Calculations on LaCrGe3 (P63/mmc) with r2SCAN yield a 5d orbital population per La atom (occupied states) of 2.2, an E_F-referenced center of mass of the occupied La 5d partial DOS of -3.69 eV, a 4f orbital population per La atom (occupied states) of 0.2, an E_F-referenced center of mass of the occupied La 4f partial DOS of -1.89 eV, a 3d orbital population per Cr atom (occupied states) of 5.1 and an E_F-referenced center of mass of the occupied Cr 3d partial DOS of -2.37 eV.
Calculations on CoGe(001) with an Er(10-10) overlayer with r2SCAN+rVV10 yield a work per unit area to separate the interface into two free surfaces of 4.06 J/m², a minimum interfacial distance of 2.51 Å and a ΔΦ (Er relative to CoGe) of -0.48 eV.
With HSE06, we obtain for Y4C2TeSe (P-6m2) a theoretical energy gap including spin-orbit interaction of 0.00 eV.
With r2SCAN+rVV10 with HSE06 band edges, we obtain for a N_S center in Cs2Ni3S4 (P63/mmc) (atomic position 4e: 0, 0, 0.15) a zero-phonon line (ZPL) for hole capture at q = -1 of 1.43 eV, a Franck–Condon relaxation energy on hole trapping by the -1 charge state of 0.26 eV, a mean phonon energy of the q → q + 1 hole-capture transition with q = -1 of 18 meV, a lower-bound estimate of the Huang–Rhys parameter S for hole trapping in charge state -1 of 14.4, a classical barrier for nonradiative hole capture in charge state -1 of 1.35 eV and a PL band maximum ħω_max for radiative capture of a VBM hole in charge state -1 of 1.18 eV.
Calculations on AlBS3 (Cmc21) with r2SCAN+rVV10 shifted to the HSE06 gap yield a long-wavelength refractive index of 2.39, a high-frequency relative permittivity of 5.73, a refractive index at 589 nm of 2.48, a double refraction at long wavelengths of 0.125, a Δn at 589 nm of 0.140 and an Abbe number of 24.
With LAK, we obtain for Sc2Se3 (Immm) (+1% strain applied along the [010] axis) a strain energy per atom of 0.859 meV/atom and a longitudinal stress in uniaxial tension (+) or compression (−) of 1.210 GPa.
With r2SCAN + SOC, we obtain for Zn2SnSiP4 (I-4) an energy separation between the VBM and the split-off band of 0.073 eV, a valence-band spin splitting of 0.00 meV and a spin splitting Δ_CB of 0.00 meV.
Calculations on MnNi6Zn5 (Cmmm) with r2SCAN yield a Fermi-level DOS projected onto Mn 3d orbitals (per eV per Mn atom) of 0.21, a Fermi-level DOS projected onto Ni 3d orbitals (per eV per Ni atom) of 0.31 and a Fermi-level DOS projected onto Zn 3d orbitals (per eV per Zn atom) of 0.009.
Calculations on the Al0.5625In0.4375As/AlP0.5As0.5 heterojunction, pseudomorphic on GaAs(110) with HSE06 + SOC yield an E_v(Al0.5625In0.4375As) - E_v(AlP0.5As0.5) of 0.652 eV, a theoretical E_g(Al0.5625In0.4375As) of 1.372 eV and a theoretical E_g(AlP0.5As0.5) of 1.999 eV.
Calculations on CoPt4Cu5 (P-1) with r2SCAN yield a shortest Co–Pt distance of 2.57 Å and a closest Cu–Cu contact distance of 2.58 Å.
Calculations on LaAuZn2Ge (I4mm) with r2SCAN yield a magnitude of e²qQ/h at the Zn site of 8.18 MHz, a highest Zn NQR frequency of 2.17 MHz, an EFG tensor eigenvalue V_zz for Ge of 5.03 ×10²¹ V/m², an EFG asymmetry parameter η at the Ge site of 0.00, a magnitude of e²qQ/h at the Ge site of 23.9 MHz and a highest Ge NQR frequency of 3.98 MHz.
Calculations on Rb2OsBr2Cl4 (Fmmm) with r2SCAN+rVV10 shifted to the HSE06 gap yield a long-wavelength refractive index of 1.96, a high-frequency relative permittivity of 3.84, a refractive index at 589 nm of 2.10, a double refraction at long wavelengths of 0.111, a Δn at 589 nm of 0.218 and a lowest photon energy with direct absorption coefficient α_dir ≥ 1 μm⁻¹ of 2.68 eV.